Q: What does r2SCAN+rVV10 give for amorphous La31Zr31Y20Ta18 oxide (remark: a learned potential made the glass)?
A: The vibrational entropy at 300 K is 2.63 k_B per atom and the zero-point energy (ZPE) is 61.7 meV atom⁻¹.

Task: estimate the r2SCAN+rVV10 result for amorphous silicon barium aluminum oxynitride (Ba/(Si+Ba+Al) = 0.14, Al/(Si+Ba+Al) = 0.1, N/(N+O) = 0.16) (remark: a learned potential made the glass).
Answer: vibrational entropy at 300 K 1.85 k_B per atom and zero-point energy (ZPE) 98.2 meV atom⁻¹

Q: What does r2SCAN+rVV10 give for a-Al0.44Y0.23Hf0.19Ti0.14O1.665 (remark: a learned potential made the glass)?
A: The vibrational entropy at 300 K is 2.06 k_B per atom and the zero-point energy (ZPE) is 77.0 meV atom⁻¹.

Task: estimate the r2SCAN+rVV10 result for a-Ge0.37Te0.3Se0.14S0.19 (remark: a learned potential made the glass).
Answer: vibrational entropy at 300 K 4.83 k_B per atom and zero-point energy (ZPE) 28.6 meV atom⁻¹

Task: estimate the r2SCAN+rVV10 result for a-La0.5Ta0.5O2 (remark: a learned potential made the glass).
Answer: vibrational entropy at 300 K 2.74 k_B per atom and zero-point energy (ZPE) 62.7 meV atom⁻¹

Q: What does r2SCAN+rVV10 give for amorphous Hf58La28Si8Ba6 oxide (remark: a learned potential made the glass)?
A: The vibrational entropy at 300 K is 2.67 k_B per atom and the zero-point energy (ZPE) is 64.2 meV atom⁻¹.

Q: What does DFT (r2SCAN) give for Fe0.66W0.15B0.1C0.09 metallic glass (remark: a learned potential made the glass)?
A: The vibrational entropy at 300 K is 3.22 k_B per atom and the zero-point energy (ZPE) is 46.1 meV atom⁻¹.

Task: estimate the r2SCAN+rVV10 result for a-Hf0.76Ti0.13Al0.11O1.94 (remark: a learned potential made the glass).
Answer: vibrational entropy at 300 K 2.31 k_B per atom and zero-point energy (ZPE) 70.8 meV atom⁻¹